Ba₂PbSrO₄ in Cmmm; DFT-PBEsol; Debye temperature from elastic wave velocities 307.2 K
Ti₄CrRh₃ in P4/mmm; DFT-r2SCAN; nearest-neighbour bond length d(Ti–Cr) 2.62 Å; nearest-neighbour bond length d(Ti–Rh) 2.64 Å
Cs3WF6 in P4/mnc; r²SCAN+U; net spin moment 0.30 μB/atom
AgInS₂ (AIS) in R-3m; HSE06 + spin-orbit coupling; intrinsic Saa(600 K) -248 μV/K; intrinsic Saa(900 K) -154 μV/K; intrinsic Scc(600 K) 134 μV/K; intrinsic Scc(900 K) 95 μV/K
Ni₁₂PtSb₃ in P4/mmm; DFT-r2SCAN; electronic density of states at the Fermi level N(EF) 0.86 per eV per atom
AcNiIrO6 in P312; r²SCAN+U; Ni 3d PDOS per atom integrated over occupied states 8.0; DOS-weighted average of E − E_VBM over occupied Ni 3d states -3.47 eV; Ac 6d PDOS per atom integrated over occupied states 0.9; DOS-weighted average of E − E_VBM over occupied Ac 6d states -3.61 eV; Ac 5f PDOS per atom integrated over occupied states 0.4; DOS-weighted average of E − E_VBM over occupied Ac 5f states -2.98 eV
Tl₃Bi₃PaSe₈ in R-3m; r²SCAN+rVV10; atomic volume 31.2 A^3/atom
ordered Mg₀.₅Zn₂.₅Pd in Pbam; DFT-r2SCAN; Pd quadrupolar coupling magnitude 10.6 MHz; highest-frequency Pd NQR line 3.08 MHz